First-principles data

ordered OsAl1.5Ga0.5 in C2, #5 by HSE06 -> calculated Eg^dir 1.571 eV